Computed values

When La2CoGaSn in P4/mmm is calculated with DFT-r2SCAN, the quadrupole coupling size (Co) is 169 MHz, the highest NQR line (Co) is 36.3 MHz, the field gradient Vzz (Ga) is -23.9 ×10²¹ V/m², the field gradient's asymmetry (Ga) is 0.00, the quadrupole coupling size (Ga) is 98.9 MHz and the highest NQR line (Ga) is 49.5 MHz.
We ran r2SCAN+rVV10 on C₁₀H₈Ag₃ClN₂O₄S₂ in No. 15 and found that its quadrupole coupling size (S) is 27.5 MHz, its highest NQR line (S) is 13.9 MHz, its field gradient Vzz (Cl) is -0.139 ×10²¹ V/m², its field gradient's asymmetry (Cl) is 0.89, its quadrupole coupling size (Cl) is 0.274 MHz and its highest NQR line (Cl) is 0.154 MHz.